First-principles data

rock-salt HfC [Fm-3m] by B3LYP → unit-cell volume (8 atoms) 102.5 Å³
hexagonal WMoTiC₃ [P6̄, No. 174] by HISS → unit cell volume 61.19 Å³, number of formula units Z 1
tetragonal K₂ZrBr₅Cl [I4mm, No. 107] by PBEsol → unit cell volume (Z = 2) 565.8 Å³
monoclinic TaPtAs₂Br₂ [Pm, No. 6] by LDA → unit cell volume 129.1 Å³, number of atoms in the cell 6, volume per atom 21.52 Å³
hexagonal B₂NP [P6̄m2, No. 187] by SevenNet-l3i5+D3(BJ) (machine-learned potential) (remark: doubtful: it relaxed to a cell whose proportions differ from the given one's by over 8%) → cell volume V (Z = 1) 45.69 Å³
triclinic C₈H₉N₃O₂S₂ [P1̄, No. 2] by HSE06+D3(BJ) → unit-cell volume 485.5 Å³, number of formula units Z 2, volume per atom 10.12 Å³
Sc3Ru2In [P4/mmm] by r2SCAN → unit cell volume 109.7 Å³, number of atoms in the cell 6, volume per atom 18.29 Å³
cubic Li₂MgIn [Fm3̄m, No. 225] by r2SCAN → volume of the conventional unit cell 292.9 Å³, number of formula units Z 4, volume per atom 18.31 Å³
NaInSe2 [R-3m] by HSE06 → cell volume (hexagonal axes) 289.6 Å³, number of atoms in the cell 12
triclinic Mo₈CuAg [P1̄, No. 2] by EAM (force field) → volume of the unit cell 157.4 Å³, number of formula units Z 1
hexagonal NaBeSb [P6₃/mmc, No. 194] by r2SCAN → unit cell volume (Z = 2) 138.7 Å³, volume per atom 23.11 Å³
hexagonal Si₃Sb₄ [P6₃/m, No. 176] by PBE → unit-cell volume 459.3 Å³, number of formula units Z 2, volume per atom 32.81 Å³